Simulation summary

crystal & symmetry & theory & ΔE_f [eV per atom] \\
\hline
NbBe2N3 & #15 & r2SCAN & -1.13 \\